First-principles data

We ran r²SCAN with HSE06 band edges on a Pd-on-La antisite defect in LaPdSbO6 in #149 and found that its no. of unpaired e⁻ (charge +3) is 0.00, its no. of unpaired e⁻ (charge +1) is 0.00, its no. of unpaired e⁻ (charge 0) is 1, its no. of unpaired e⁻ (charge -1) is 2, its no. of unpaired e⁻ (charge -2) is 1 and its no. of unpaired e⁻ (charge -3) is 0.00.
When LaYS2F2 in #99 is calculated with r²SCAN + spin-orbit coupling, the σ_a/τ (undoped, 900 K) is 0.00021 ×10¹⁸ per Ω m s and the σ_c/τ (undoped, 900 K) is 7.8e-05 ×10¹⁸ per Ω m s.
When Cu3Si in P63/mmc is calculated with DFT-r2SCAN, the average interband ε₂ between 800 and 2500 nm is 9.3.
When C10H7ClO in #33 is calculated with r²SCAN+rVV10, the density of states effective mass for electrons is 2.6 m0, the CB effective density of states at 300 K is 1.1e+20 per cm³, the energy difference between the first and second conduction bands is 0.00 eV, the effective mass (holes) is 7.7 m0, the hole DOS effective mass is 5.8 m0 and the hole effective density of states (Nv) at 300 K is 3.5e+20 per cm³.